Simulation summary

Compound & Space group & Method & Result \\
\hline
Ni2SiO4 & Fd-3m & DFT (r2SCAN) & unit cell volume (Z = 8) 520.2 Å³; volume per atom 9.290 Å³ \\
WMoS4 & Cm & rVV10 & volume of the unit cell 222.3 Å³; number of formula units Z 2; volume per atom 18.52 Å³ \\
CaIn$_2$F$_6$ & C2/c & DFT (r2SCAN) & unit cell volume (36 atoms) 513.0 Å³; volume per atom 14.25 Å³ \\
IrAsSe & P2$_1$3 & hybrid DFT (HSE06) & unit cell volume 209.6 Å³; number of atoms in the cell 12; volume per atom 17.47 Å³ \\
monoclinic zirconia & - & SevenNet-l3i5 (machine-learned potential) & unit cell volume (Z = 4) 146.8 Å³ \\
TlKCl$_2$ & R-3m & DFT-PBEsol & conventional cell volume (hexagonal axes, Z = 3) 374.0 Å³ \\
K$_2$LiIn$_3$I$_6$ & C2/m & r2SCAN+rVV10 & unit cell volume 943.0 Å³; number of atoms in the cell 24 \\
calcium carbonate & P-62c & optB86b-vdW & volume of the conventional unit cell (10 atoms) 125.3 Å³; volume per atom 12.53 Å³ \\
PdAl4Si & R-3m & PET-OMAD-S (machine-learned potential) & unit cell volume (hexagonal axes, Z = 3) 310.7 Å³; volume per atom 17.26 Å³ \\
Cs$_2$AgF$_5$ & P4/mmm & PET-MAD-S 1.6 (machine-learned potential) & unit-cell volume (8 atoms) 177.1 Å³ \\
AgSiF6 & P-1 & hybrid DFT (HSE06) & unit cell volume (8 atoms) 105.1 Å³ \\
FeAl2B6 & C2/m & MACE-MPA-0 (machine-learned potential) & cell volume V (18 atoms) 146.1 Å³ \\
WSi & P2$_1$3 & HSE12s & unit cell volume 113.5 Å³; number of atoms in the cell 8 \\
rhombohedral cesium germanium iodide & - & PET-OMat-S (machine-learned potential) & volume of the conventional unit cell (hexagonal axes) 692.5 Å³; number of atoms in the cell 15 \\
Ti$_4$Ta$_2$C$_3$As$_3$ & C2/c & DFT (r2SCAN) & volume of the unit cell 650.4 Å³; number of formula units Z 4 \\
CaMg$_2$AsBi & P3m1 & DFT-PBEsol & unit cell volume (Z = 1) 130.6 Å³ \\
BaSrMn$_2$Sn$_2$Sb$_2$ & Amm2 & HISS & conventional cell volume 485.3 Å³; number of formula units Z 2; volume per atom 30.33 Å³ \\
EuAu$_4$Si$_2$ & Cmmm & DFT (r2SCAN) & unit cell volume (14 atoms) 263.9 Å³ \\
tungsten & I4/mmm & HSEsol & unit cell volume (2 atoms) 31.82 Å³; volume per atom 15.91 Å³ \\
MgHg$_4$SeTe$_4$ & R3m & GAM & cell volume V (hexagonal axes) 1118 Å³; number of formula units Z 3 \\
Sc$_5$PBiAs$_3$ & Imm2 & PET-OMat-S (machine-learned potential) & unit cell volume 431.8 Å³; number of formula units Z 2; volume per atom 21.59 Å³ \\
silver indium telluride & I-42d & DFT (LDA) & unit-cell volume (Z = 4) 510.1 Å³ \\
Sr$_2$AgGa$_4$Al$_3$ & P-4m2 & DFT (r2SCAN) & unit-cell volume 213.5 Å³; number of formula units Z 1 \\
Hf$_4$Ru$_8$SnGe$_3$ & Pm-3m & DFT-PBEsol & unit-cell volume 241.8 Å³; number of formula units Z 1 \\
Tl$_4$SbAsBi$_2$ & I-4 & WC & volume of the conventional unit cell 597.6 Å³; number of atoms in the cell 16 \\
Sc$_3$UCu$_8$Si$_8$ & I4mm & DFT-PBEsol & unit cell volume 581.8 Å³; number of atoms in the cell 40 \\
L21 MnPd$_2$In & - & DFT (LDA) & cell volume V 242.0 Å³; number of atoms in the cell 16 \\
HfTi3N4 & Cmmm & DFT (r2SCAN) & cell volume V 161.4 Å³; number of atoms in the cell 16 \\
RaCd$_2$As$_2$ & P-3m1 & hybrid DFT (HSE06) & cell volume V 143.8 Å³; number of formula units Z 1; volume per atom 28.77 Å³ \\
PdPtSi & P-62m & DFT-PBEsol & unit cell volume 128.3 Å³; number of formula units Z 3; volume per atom 14.25 Å³ \\
copper(II) chloride & C2/c & r2SCAN+rVV10 & volume of the unit cell 243.5 Å³; number of formula units Z 4; volume per atom 20.29 Å³ \\
delafossite CuRhO$_2$ & - & hybrid DFT (HSE06) & unit cell volume (hexagonal axes, Z = 3) 139.8 Å³ \\